Calculated properties

crystal & space group & case & theory & remark & result & measured \\
\hline
CsCr3S3 & P6_3/m & - & DFT (r2SCAN) & - & volume 23.6 Å³/atom & - \\
Pd5Pt & Cmmm & - & DFT (PBEsol) & - & density of states within about 0.2 eV of the Fermi level 2.019 states/eV per atom; shear modulus (Hill average) 58.61 GPa; Young's modulus (Hill average) 161.4 GPa; Poisson's ratio (Hill average) 0.377; longitudinal speed of sound in a polycrystal 4.643 km/s; transverse speed of sound in a polycrystal 2.062 km/s & - \\
TaNb2Ru3 & Pmma & - & DFT (r2SCAN) & - & elastic constant (C44) 64.2 GPa; elastic constant (C55) 110 GPa; elastic constant (C66) 76.5 GPa & - \\
CuBe2GaS4 & I-42m & - & DFT (r2SCAN) & - & highest phonon frequency 609 cm-1; highest longitudinal phonon frequency at gamma 609 cm-1; mean phonon frequency 303 cm-1; Debye temperature of the mean phonon frequency 582 K; widest phonon gap 24 cm-1; zero point energy 56.4 meV/atom & - \\
TiSi3C4 & P-4m2 & - & DFT (PBEsol) & - & lowest optical phonon at the zone centre (negative if imaginary) 175.3 cm⁻¹ & - \\
Ba2VN3 & Cmce & electrons & r2SCAN + SOC & - & Seebeck coefficient at 900 K (doping 1e+18 per cm³) -674 μV/K; Seebeck coefficient at 900 K (doping 1e+19 per cm³) -476 μV/K; Seebeck coefficient at 900 K (doping 1e+20 per cm³) -283 μV/K; Seebeck coefficient at 900 K (doping 1e+21 per cm³) -121 μV/K & - \\
Ba4Pd3Ag & Pmm2 & - & DFT (r2SCAN) & - & states at the Fermi level 0.42 per eV per atom & - \\
MnIr3Al4 & Pmmm & - & DFT (r2SCAN) & - & states at the Fermi level 0.32 per eV per atom & - \\
Au2AgZn & P4mm & - & AM05 & - & theoretical band gap 0.00 eV & - \\
Al0.94Zr0.06O1.27N0.173 glass & - & - & r2SCAN+rVV10 & a learned potential made the glass & density 3.332 g/cm³; Young's modulus 165.089 GPa; mean coordination of the cations 4.580; mean bond length 1.844 Å; formation energy -2.987 eV/atom & - \\
Sc2Zr5O13 & R3 & - & DFT (r2SCAN) & - & mean Bader charge (Sc) 2.13 e; mean Bader charge (Zr) 2.69 e; mean Bader charge (O) -1.36 e & - \\
CaB2S4 & R-3 & - & DFT (r2SCAN) & - & energy above hull 41 meV/atom; cohesive energy 4.77 eV/atom; density 2.15 g/cm³ & - \\
Ba2ZrTe2Se2 & I4/mmm & - & r2SCAN+rVV10 & - & density 5.48 g/cm³; cohesive energy 4.88 eV/atom & - \\
MgFeRhO4 & P4_122 & - & r2SCAN+U & - & field gradient Vzz (Mg) -0.094 ×10²¹ V/m²; field gradient's asymmetry (Mg) 0.79; quadrupole coupling size (Mg) 0.453 MHz; highest NQR line (Mg) 0.124 MHz; field gradient Vzz (Fe) -2.55 ×10²¹ V/m²; field gradient's asymmetry (Fe) 0.85 & - \\
HfTi4Rh5 & P4/mmm & - & DFT (r2SCAN) & - & reflectance (450 nm) 46 %; reflectance (550 nm) 43 %; reflectance (633 nm) 48 %; reflectance (650 nm) 49 % & - \\
C16H20S2Si2 & P2_1/c & - & r2SCAN+rVV10 & - & hole mass (along c) 8.5 m_e; hole mass (along b) 15 m_e & - \\
K4SnAs2F14 & P-1 & - & r2SCAN shifted to the HSE06 gap & - & refractive index at long wavelengths 1.48; electronic permittivity 2.19; refractive index at 589 nm 1.49; birefringence at long wavelengths 0.054; birefringence at 589 nm 0.057; Abbe number 63 & - \\
FePd (001)/InGaP2 (112) [zincblende (110)] interface & - & - & r2SCAN+rVV10 with HSE06 band edges & this method failed a lab check: a barrier's change between two metals on one substrate & electron barrier 0.833 eV; hole barrier 0.947 eV & - \\
Zn2W3O8 & P6_3mc & - & r2SCAN+U & - & bulk modulus 198 GPa & - \\
LiHg2GaTe4 & I-42m & - & DFT (PBEsol) & - & hole mass (harmonic mean over directions) 0.138 m_e; shear modulus (Hill average) 13.19 GPa; Young's modulus (Hill average) 35.09 GPa; elastic constant C11 45.80 GPa; elastic constant C12 28.08 GPa & - \\
LaIr2Si2N & I4/mmm & - & DFT (r2SCAN) & - & electrons per atom (filled shells, Si 3p) 2.3; band centre from the Fermi level (filled shells, Si 3p) -5.16 eV; electrons per atom (filled shells, N 2p) 4.4; band centre from the Fermi level (filled shells, N 2p) -5.27 eV & - \\
SrAg2Se2 & I4/mmm & - & hybrid DFT (HSE06) & - & volume 23.7 Å³/atom & - \\
GeO2 & Fdd2 & - & r2SCAN+rVV10 & - & shear modulus 16 GPa; Young's modulus 41 GPa & GeO2 (amorphous, vitreous): shear modulus 18.1 GPa (298 K), Young's modulus 43.3 GPa (298 K) \\
Nb2AlMo & Fm-3m & - & SevenNet-l3i5 (machine-learned potential) & - & formation energy -0.14 eV/atom & - \\
Zn2SnTe4 & P-42m & - & r2SCAN+rVV10 & - & rms displacement along one axis at 0 K (Zn) 0.051 Å; rms displacement along one axis at 0 K (Sn) 0.040 Å; rms displacement along one axis at 0 K (Te) 0.042 Å & - \\
MgAu2Zn5 & Immm & - & DFT (r2SCAN) & - & states at the Fermi level per eV per atom of its element (Au 5d) 0.047; states at the Fermi level per eV per atom of its element (Zn 3d) 0.005 & - \\
TiCuAuZn & F-43m & - & DFT (r2SCAN) & - & bulk modulus 150 GPa & - \\
Cs2Ni3Se4 & Fmmm & p-type carriers & r2SCAN + SOC & The undoped crystal's own electrons and holes change the coefficient by 10 μV/K or more up to 10¹⁸ per cm³ at 600 K and up to 10¹⁹ at 900 K, and the second set's often at heavier doping and lower temperature too. Those values, of which some even have their sign reversed, hang on the gap, and on giving electrons and holes the same relaxation time. r2SCAN usually makes a gap too narrow. HSE06 gives these bands a gap of 1.93 eV & Seebeck coefficient at 300 K (doping 1e+18 per cm³) 654 μV/K; Seebeck coefficient at 300 K (doping 1e+19 per cm³) 455 μV/K; Seebeck coefficient at 300 K (doping 1e+20 per cm³) 258 μV/K; Seebeck coefficient at 300 K (doping 1e+21 per cm³) 71 μV/K & - \\
Ba2OSe & Cmc2_1 & - & r2SCAN+rVV10 & - & elastic constant (C11) 61.5 GPa; elastic constant (C12) 33.0 GPa; elastic constant (C13) 26.8 GPa; elastic constant (C22) 69.2 GPa; elastic constant (C23) 38.2 GPa; elastic constant (C33) 44.1 GPa & - \\
beta-SnB4O7 & - & - & G0W0 with spin-orbit coupling & - & theoretical band gap 5.90 eV & - \\
Rb3La2PmSe6 & C2/m & - & r2SCAN+rVV10 shifted to the HSE06 gap & - & refractive index at 589 nm (perpendicular to the ab plane) 2.28; refractive index at 589 nm (along b) 2.44; refractive index at 589 nm (along a) 2.44 & - \\
Na2Ni2Mo3O12 & P-1 & - & r2SCAN+U & - & volume 13.9 Å³/atom & - \\